First-principles data

Sr5Ge3 (#140)
functional: r2SCAN + spin-orbit coupling
remark: The undoped crystal's own electrons and holes change the coefficient by 10 μV/K or more up to 10²¹ per cm³ at 300 K, up to 10²¹ at 600 K and up to 10²¹ at 900 K, and the second set's often at heavier doping and lower temperature too. Those values, of which some even have their sign reversed, hang on the overlap, and on giving electrons and holes the same relaxation time. r2SCAN can close a real gap. HSE06 gives these bands no gap
S (undoped, τ ∝ 1/DOS, 300 K): -1 μV/K
S (undoped, τ ∝ 1/DOS, 600 K): -34 μV/K
S (undoped, τ ∝ 1/DOS, 900 K): -54 μV/K

Mg2Nb2O7 (C2/m), electrons
functional: HSE06 + spin-orbit coupling
highest power factor normalised by the relaxation time at 300 K: 6.4 ×10¹⁰ W/(m K² s)
highest power factor normalised by the relaxation time at 600 K: 13 ×10¹⁰ W/(m K² s)
highest power factor normalised by the relaxation time at 900 K: 16 ×10¹⁰ W/(m K² s)

PbCrO(BO3) (#62), at 300 K
functional: r2SCAN+U
lattice thermal conductivity (κl) along [100]: 4.6 W/m·K
κ_lat (b axis): 9.7 W/m·K
LTC along the c-axis: 6.7 W/m·K

orthorhombic LaOS(111) on top of tetragonal CdAs2(100)
functional: r2SCAN+rVV10
work per unit area to separate the interface into two free surfaces: 0.90 J m⁻²
minimum distance across the interface d_min: 2.18 Å
interface dipole potential: -1.35 eV

Mn2SiO5 (#88)
functional: r2SCAN
total magnetic moment per atom: 0.00 Bohr magnetons per atom

rock salt YbSe
functional: r2SCAN+rVV10
small-sphere absorption in water over the 400–700 nm range: 11 μm²/μm³
small-sphere absorption in water over the 700–1350 nm range: 12 μm²/μm³

CsK2Ag3Sb2 (R-3m)
functional: r2SCAN+rVV10
modulus of rigidity (G): 13.1 GPa
E: 33.2 GPa
Poisson's ratio σ: 0.26
ρ: 5.09 g cm⁻³
hydrostatic bulk modulus: 23.5 GPa
universal anisotropy index A^U: 0.63

RbAgPu2S4 (#63)
functional: HSE06
calculated Eg: 1.12 eV

Mo2GaC (C2/m)
functional: r2SCAN
average distance from the Mo site to its 3 nearest neighbors: 2.105 Å

Sr2Pd6BP (#166)
functional: r2SCAN
interband ε2 at 0.5 eV: 103
interband ε2 at 0.75 eV: 41
interband ε2 at 1 eV: 22
interband ε2 at 1.25 eV: 11
interband ε2 at 1.5 eV: 8.5
interband ε2 at 2 eV: 17

MnGeOSe (#14)
functional: HSE06
calculated Eg: 2.02 eV

MgMnSc2O6 (#148)
functional: r2SCAN+U
Vzz at the O nucleus: 5.92 ×10²¹ V/m²
asymmetry parameter η of the O EFG tensor: 0.32
O quadrupolar coupling constant CQ (absolute value): 3.67 MHz
highest O NQR frequency: 1.08 MHz